| Formula | Space group | Theory | Result |
|---|---|---|---|
| ScCeRb₂Se₄ | No. 10 | r²SCAN+rVV10 | n(Rb 4p) per atom summed over filled states 6.0; centroid of the occupied Rb 4p PDOS (E_VBM = 0) -12.05 eV; n(Ce 5d) per atom summed over filled states 1.8; n(Ce 4f) per atom summed over filled states 1.2; centroid of the occupied Ce 4f PDOS (E_VBM = 0) -0.29 eV; n(Sc 3d) per atom summed over filled states 1.5 |
| Li₈Sb₂Te | No. 71 | r2SCAN meta-GGA | n(Te 5p) per atom summed over filled states 5.3; centroid of the occupied Te 5p PDOS (E_VBM = 0) -3.00 eV |
| AuRbCsBr | No. 160 | r²SCAN+rVV10 | n(Cs 5p) per atom summed over filled states 6.0; centroid of the occupied Cs 5p PDOS (E_VBM = 0) -7.38 eV; n(Rb 4p) per atom summed over filled states 6.0; centroid of the occupied Rb 4p PDOS (E_VBM = 0) -9.80 eV; n(Au 5d) per atom summed over filled states 10; centroid of the occupied Au 5d PDOS (E_VBM = 0) -1.09 eV |
| ScMnRuAl | F-43m | r2SCAN meta-GGA | n(Sc 3d) per atom summed over filled states 2.0; centroid of the occupied Sc 3d PDOS (E_VBM = 0) -2.37 eV; n(Mn 3d) per atom summed over filled states 5.6; centroid of the occupied Mn 3d PDOS (E_VBM = 0) -3.55 eV; n(Ru 4d) per atom summed over filled states 7.6; centroid of the occupied Ru 4d PDOS (E_VBM = 0) -2.38 eV |
| Sc2NiPdGa4 | Amm2 | r2SCAN meta-GGA | n(Sc 3d) per atom summed over filled states 1.8; Sc 3d-band center vs. EF (occupied states) -1.98 eV; n(Ni 3d) per atom summed over filled states 8.9; Ni 3d-band center vs. EF (occupied states) -1.96 eV; n(Pd 4d) per atom summed over filled states 9.2; Pd 4d-band center vs. EF (occupied states) -3.96 eV |
| C₁₀H₆N₆O₃ | No. 2 | r²SCAN+rVV10 | n(C 2p) per atom summed over filled states 2.6; centroid of the occupied C 2p PDOS (E_VBM = 0) -4.96 eV; n(H 1s) per atom summed over filled states 0.7; centroid of the occupied H 1s PDOS (E_VBM = 0) -6.10 eV; n(O 2p) per atom summed over filled states 4.4; centroid of the occupied O 2p PDOS (E_VBM = 0) -3.40 eV |
| CoAsO₂Cl | No. 11 | r²SCAN+U | n(O 2p) per atom summed over filled states 5.0; centroid of the occupied O 2p PDOS (E_VBM = 0) -4.02 eV; n(Cl 3p) per atom summed over filled states 5.6; centroid of the occupied Cl 3p PDOS (E_VBM = 0) -2.85 eV |
| ZnTi₆Sb | No. 200 | r2SCAN meta-GGA | n(Ti 3d) per atom summed over filled states 3.0; Ti 3d-band center vs. EF (occupied states) -1.25 eV; n(Zn 3d) per atom summed over filled states 9.9; Zn 3d-band center vs. EF (occupied states) -7.00 eV; n(Sb 5s) per atom summed over filled states 1.5; Sb 5s-band center vs. EF (occupied states) -10.78 eV |
| C₁₀H₁₀FeN₄O₁₀ | No. 2 | r²SCAN+rVV10 | n(Fe 3d) per atom summed over filled states 6.2; centroid of the occupied Fe 3d PDOS (E_VBM = 0) -2.91 eV; n(C 2p) per atom summed over filled states 1.8; centroid of the occupied C 2p PDOS (E_VBM = 0) -7.39 eV; n(O 2p) per atom summed over filled states 4.5; centroid of the occupied O 2p PDOS (E_VBM = 0) -6.08 eV |
| Ru₇Mo | No. 187 | r2SCAN meta-GGA | n(Mo 4d) per atom summed over filled states 5.1; Mo 4d-band center vs. EF (occupied states) -2.92 eV; n(Ru 4d) per atom summed over filled states 7.1; Ru 4d-band center vs. EF (occupied states) -3.05 eV |
| β-cuprous mercuric iodide | - | r²SCAN+rVV10 | n(Cu 3d) per atom summed over filled states 9.9; centroid of the occupied Cu 3d PDOS (E_VBM = 0) -1.42 eV; n(Hg 5d) per atom summed over filled states 10; centroid of the occupied Hg 5d PDOS (E_VBM = 0) -7.26 eV; n(I 5p) per atom summed over filled states 5.4; centroid of the occupied I 5p PDOS (E_VBM = 0) -3.17 eV |
| Fe2Mo3O12 | P-1 | r²SCAN+U | n(Fe 3d) per atom summed over filled states 5.6; centroid of the occupied Fe 3d PDOS (E_VBM = 0) -5.56 eV; n(Mo 4d) per atom summed over filled states 3.3; centroid of the occupied Mo 4d PDOS (E_VBM = 0) -3.80 eV; n(O 2p) per atom summed over filled states 4.8; centroid of the occupied O 2p PDOS (E_VBM = 0) -2.29 eV |
| YSb₄Te₇ | No. 164 | r²SCAN+rVV10 | n(Y 4d) per atom summed over filled states 1.9; n(Sb 5s) per atom summed over filled states 1.9; Sb 5s-band center vs. EF (occupied states) -9.73 eV; n(Sb 5p) per atom summed over filled states 2.8; n(Te 5s) per atom summed over filled states 1.8; Te 5s-band center vs. EF (occupied states) -12.03 eV |
| YAu2Zn4 | Cmmm | r2SCAN meta-GGA | n(Y 4d) per atom summed over filled states 2.2; Y 4d-band center vs. EF (occupied states) -2.74 eV; n(Au 5d) per atom summed over filled states 9.7; Au 5d-band center vs. EF (occupied states) -5.18 eV; n(Zn 3d) per atom summed over filled states 10; Zn 3d-band center vs. EF (occupied states) -7.68 eV |
| Ga₂PdRhLa | No. 119 | r2SCAN meta-GGA | n(La 5d) per atom summed over filled states 2.0; La 5d-band center vs. EF (occupied states) -2.57 eV; n(La 4f) per atom summed over filled states 0.2; La 4f-band center vs. EF (occupied states) -1.88 eV; n(Rh 4d) per atom summed over filled states 8.3; Rh 4d-band center vs. EF (occupied states) -2.54 eV |
| Ga₃O₃N | No. 174 | r2SCAN meta-GGA | n(N 2p) per atom summed over filled states 4.4; centroid of the occupied N 2p PDOS (E_VBM = 0) -2.06 eV |